{"formula": "trigonal Cs3BiP2O8", "sg": "P-3m1", "xc": "DFT-r2SCAN", "VB1–VB2 splitting [eV]": 0.00}
{"formula": "orthorhombic Hg2MgS3", "sg": "Cmc21", "xc": "r2SCAN + SOC", "remark": "The undoped crystal's own electrons and holes change the coefficient by 10 μV/K or more up to 10¹⁸ per cm³ at 900 K, and the second set's often at heavier doping and lower temperature too. Those values hang on the gap, and on giving electrons and holes the same relaxation time. r2SCAN usually makes a gap too narrow. HSE06 gives these bands a gap of 1.74 eV", "undoped Seebeck coefficient at 600 K in the density-of-states scattering model [μV K⁻¹]": -954, "undoped Seebeck coefficient at 900 K in the density-of-states scattering model [μV K⁻¹]": -626}
{"formula": "rhombohedral NiLuF6", "sg": "R-3", "case": "at the lattice parameters of LuRhF6", "xc": "PET-OMat-S (machine-learned potential)", "min. optical phonon freq. at Γ (imag. as negative) [cm^-1]": 67.24}
{"formula": "hexagonal Sc2O", "sg": "P63mc", "xc": "RPA@r2SCAN", "ΔHf [eV per atom]": -2.03}
{"formula": "monoclinic PuSc2Li3S6", "sg": "C2/m", "xc": "DFT-r2SCAN", "electron DOS effective mass [m_0]": 16, "NC (300 K) [cm⁻³]": 1.6e+21, "CB1–CB2 separation within the CBM spin channel [eV]": 0.00, "density-of-states mass md* for holes [m_0]": 21, "effective valence band density of states (300 K) [cm⁻³]": 2.4e+21, "energy offset ΔE to the next same-spin valence band [eV]": 0.11}
{"formula": "monoclinic NbRb2I6", "sg": "C2/m", "xc": "r2SCAN+rVV10", "E_hull [meV atom⁻¹]": 0.0, "cohesive energy of the solid [eV per atom]": 3.01, "crystallographic density Dx [g cm⁻³]": 4.67, "formation energy per atom including spin-orbit coupling [eV per atom]": -1.087}
{"formula": "tetragonal ScSrAs", "sg": "P4/nmm", "xc": "r2SCAN+rVV10", "net magnetization [T]": 0.12, "spin polarisation at the Fermi level [%]": -6}
{"formula": "orthorhombic Al5Ir2La", "sg": "Immm", "xc": "DFT-r2SCAN", "width of the hyperbolic region [eV]": 0.00, "mean imaginary part of the interband dielectric function from 800 to 2500 nm": 32}
{"formula": "monoclinic Pb7C2", "sg": "P21/m", "xc": "DFT-r2SCAN", "crystallographic density Dx [g cm⁻³]": 10.31, "energy relative to the most stable decomposition products [meV atom⁻¹]": 103, "cohesive energy of the solid [eV per atom]": 3.78, "N(EF) [per eV per atom]": 0.41}
{"formula": "trigonal SnTi2S2Se4", "sg": "P3m1", "case": "at the lattice parameters of Hf2SnS2Se4", "xc": "r2SCAN+D3(BJ)", "min. optical phonon freq. at Γ (imag. as negative) [cm^-1]": 15.83}
{"formula": "tetragonal YBiP2O8", "sg": "I-4m2", "xc": "DFT-r2SCAN", "square root of the per-axis mean-square displacement (MSD) of Y at 0 K [angstrom]": 0.035, "square root of the per-axis mean-square displacement (MSD) of Bi at 0 K [angstrom]": 0.030, "square root of the per-axis mean-square displacement (MSD) of P at 0 K [angstrom]": 0.039, "square root of the per-axis mean-square displacement (MSD) of O at 0 K [angstrom]": 0.058}
{"formula": "trigonal VCaSbO6", "sg": "P-31c", "case": "n-type carriers", "xc": "HSE06 + SOC", "Seebeck coefficient S at T = 900 K and doping concentration 1e+18 cm⁻³ [μV K⁻¹]": -717, "Seebeck coefficient S at T = 900 K and doping concentration 1e+19 cm⁻³ [μV K⁻¹]": -518, "Seebeck coefficient S at T = 900 K and doping concentration 1e+20 cm⁻³ [μV K⁻¹]": -321, "Seebeck coefficient S at T = 900 K and doping concentration 1e+21 cm⁻³ [μV K⁻¹]": -136}
{"formula": "orthorhombic GaNi14Mn", "sg": "Amm2", "xc": "DFT-r2SCAN", "EFG tensor eigenvalue Vzz for Mn [×10²¹ V/m²]": 2.07, "quadrupole asymmetry parameter for manganese": 0.07, "absolute value of the nuclear quadrupole coupling constant of manganese [MHz]": 16.5, "maximum manganese nuclear quadrupole resonance (NQR) frequency [MHz]": 4.96, "EFG tensor eigenvalue Vzz for Ga [×10²¹ V/m²]": -1.29, "quadrupole asymmetry parameter for gallium": 0.47}
{"formula": "(010) monoclinic La6P5 surface", "sg": "C2/m", "case": "outermost layer a half-occupied layer of La2P, subsurface La2P2", "xc": "r2SCAN+rVV10", "work function φ [eV]": 2.37}
{"formula": "triclinic CrY6Ge2S14", "sg": "P1", "xc": "DFT-r2SCAN", "conduction-band effective mass [m_0]": 7.90}
{"formula": "α-quartz silica", "case": "complex of substitutional B on the Si site and the Cu interstitial", "xc": "DFT-HSE06", "remark": "the host may rearrange around B_Si–Cu_i(-2); the host may rearrange around Cu_i(-1)", "E_bind ((B_Si-Cu_i)′′ formed from B_Si′ + Cu_i′, isolated defects minus complex) [eV]": 0.03}
{"formula": "CuMg7Hg8O16", "sg": "C2/m", "xc": "r2SCANh", "atomic volume [Å³/atom]": 13.2}
{"formula": "hexagonal FeHfP", "sg": "P-62m", "xc": "DFT-r2SCAN", "Hf 5d partial density of states at the Fermi level per eV per Hf atom": 0.33, "Fe 3d partial density of states at the Fermi level per eV per Fe atom": 0.37, "P 3p partial density of states at the Fermi level per eV per P atom": 0.063}
{"formula": "rhombohedral AlGaF6", "sg": "R-3", "xc": "DFT-r2SCAN", "Froehlich coupling parameter of the electron polaron": 3.26, "Eb (electron polaron) [meV]": 233, "polaron effective mass m*p (electron) [m_0]": 1.2, "hole–LO-phonon Fröhlich coupling αh": 12.7, "average energy of the polar longitudinal-optic modes [meV]": 68}
{"formula": "HoAs(100) (Fm-3m)/BAs(110) (F-43m) interface", "xc": "r2SCAN+rVV10 with HSE06 band edges", "remark": "this method failed a lab check: a barrier's change between two metals on one substrate; 4f levels left out", "n-SBH [eV]": 1.19, "p-SBH [eV]": 0.57}
{"formula": "(110) cubic Zn26CdO27 surface", "sg": "F-43m", "xc": "DFT-r2SCAN", "surface energy σ [J/m2]": 1.12}
{"formula": "h-boron nitride", "case": "complex of substitutional Be on the B site and substitutional Mg on the B site", "xc": "DFT-HSE06", "remark": "Be_B–Mg_B(-2) has rearranged away from the named sites", "E_bind (EF = Ev + Eg/2, isolated defects minus complex) [eV]": 0.03, "E_bind (n-type limit, EF = Ec, isolated defects minus complex) [eV]": 0.03}
{"formula": "cubic FeC4PH12Br4", "sg": "F-43m", "xc": "r2SCAN+rVV10", "absolute value of the nuclear quadrupole coupling constant of bromine [MHz]": 146, "maximum bromine nuclear quadrupole resonance (NQR) frequency [MHz]": 73.2}
{"formula": "trigonal InZnTlCl6", "sg": "P312", "xc": "DFT-r2SCAN", "ΔHf [eV per atom]": -1.34}